| crystal | space group | system | lab value | theory | remark | result |
|---|---|---|---|---|---|---|
| C$_2$H$_7$N$_4$SBr | P$\bar{1}$ | - | - | r2SCAN+rVV10 | - | isochoric heat capacity (50 K) 51 J/(mol K); isochoric heat capacity (100 K) 82 J/(mol K); isochoric heat capacity (200 K) 129 J/(mol K); isochoric heat capacity (298 K) 166 J/(mol K); isochoric heat capacity (600 K) 242 J/(mol K); isochoric heat capacity (1000 K) 291 J/(mol K) |
| ScTaAg | P4/nmm | - | - | DFT (r2SCAN) | - | energy above hull 94 meV/atom; cohesive energy 5.04 eV/atom; states at Fermi level 0.59 per eV per atom; unenhanced Sommerfeld coefficient 4.20 mJ/(mol K²); density 9.56 g/cm³; formation energy with spin-orbit coupling -0.088 eV/atom |
| Ba$_2$Mg$_4$InSi$_3$ | P$\bar{4}$m2 | - | - | DFT (r2SCAN) | - | energy above hull 56 meV/atom; cohesive energy 3.09 eV/atom; states at Fermi level 0.28 per eV per atom; unenhanced Sommerfeld coefficient 6.5 mJ/(mol K²); density 3.75 g/cm³ |
| Li3Nb4VO12 | P1 | - | - | r2SCAN+U | - | energy above hull 30 meV/atom; states at Fermi level 0.21 per eV per atom; unenhanced Sommerfeld coefficient 9.8 mJ/(mol K²); density 4.91 g/cm³ |
| MgAg$_2$GeS$_4$ | I$\bar{4}$ | - | - | DFT (PBEsol) | - | lowest optical phonon at the zone centre (negative if imaginary) 29.06 cm⁻¹; mean linear thermal expansion coefficient at 300 K 4.294 10⁻⁶/K; mean Grüneisen parameter at 300 K 0.483; heat capacity at constant pressure at 300 K 181.12 J/(mol K); entropy at 298.15 K 269.28 J/(mol K) |
| non-crystalline 30.7Nb$_2$O$_5$-61.4TiO$_2$-7.8SiO$_2$ (mol%) | - | - | - | r2SCAN+rVV10 | a learned potential made the glass | vibrational entropy at 300 K 2.20 k_B per atom; zero-point energy 74.8 meV/atom |
| rutile CrO2 | P42/mnm | - | standard entropy = 51 J/(mol K) (298 K) | r2SCAN+U, harmonic | - | ratio of the lowest phonon gap's upper edge to its lower (1 if there is no gap) by r2SCAN+U 1; zero-point energy by r2SCAN+U 78.2 meV per atom; vibrational entropy at 298 K by r2SCAN+U 40.5 J/(mol K) |
| C$_4$H$_7$ClN$_2$Na$_2$O$_4$S | Imma | - | - | r2SCAN+rVV10 | - | vibrational entropy (50 K) 32 J/(mol K); vibrational entropy (100 K) 97 J/(mol K); vibrational entropy (200 K) 216 J/(mol K); vibrational entropy (298 K) 313 J/(mol K); vibrational entropy (600 K) 540 J/(mol K); vibrational entropy (1000 K) 746 J/(mol K) |
| LaRhSi$_2$ | P2$_1$/m | - | - | PBEsol+DMFT | - | electronic heat capacity coefficient γ 7.552 mJ/(mol K²) |
| TiW$_2$CrN$_2$ | P4mm | (110) face, thickness t = 4.2 Å | - | PBEsol+DMFT | - | electronic heat capacity coefficient γ 11.664 mJ/(mol K²) |
| Hf$_4$SnS$_8$ | R$\bar{3}$m | - | - | DFT (r2SCAN) | - | energy above hull 108 meV/atom; cohesive energy 5.58 eV/atom; states at Fermi level 0.35 per eV per atom; unenhanced Sommerfeld coefficient 10.5 mJ/(mol K²); density 5.84 g/cm³; formation energy with spin-orbit coupling -1.552 eV/atom |
| LiIn2GaF6 | Fm-3m | element: Li | - | r2SCAN, harmonic | - | ratio of the lowest phonon gap's upper edge to its lower (1 if there is no gap) by r2SCAN 1.19; zero-point energy by r2SCAN 37.1 meV per atom; vibrational entropy at 298 K by r2SCAN 345 J/(mol K); mean frequency of Li's vibrations by r2SCAN 193 cm⁻¹; mean force constant of Li by r2SCAN 18 N/m |
| MgZrCuAg | F$\bar{4}$3m | - | - | DFT (PBEsol) | - | lowest optical phonon at the zone centre (negative if imaginary) 105.5 cm⁻¹; mean linear thermal expansion coefficient at 300 K 12.38 10⁻⁶/K; mean Grüneisen parameter at 300 K 1.712; heat capacity at constant pressure at 300 K 97.76 J/(mol K); entropy at 298.15 K 146.16 J/(mol K) |
| Na2FeNiAs2 | P-4m2 | - | - | DFT (r2SCAN) | - | energy above hull 0.0 meV/atom; cohesive energy 3.29 eV/atom; states at Fermi level 0.73 per eV per atom; unenhanced Sommerfeld coefficient 10.26 mJ/(mol K²); density 4.74 g/cm³ |
| Ta4CoFe3 | P4/mmm | - | - | PBEsol+DMFT | - | electronic heat capacity coefficient γ 75.408 mJ/(mol K²) |
| Sc$_2$ZrIr | Pnma | - | - | DFT (r2SCAN) | - | energy above hull 78 meV/atom; cohesive energy 5.81 eV/atom; states at Fermi level 1.05 per eV per atom; unenhanced Sommerfeld coefficient 9.96 mJ/(mol K²); density 7.16 g/cm³; formation energy with spin-orbit coupling -0.592 eV/atom |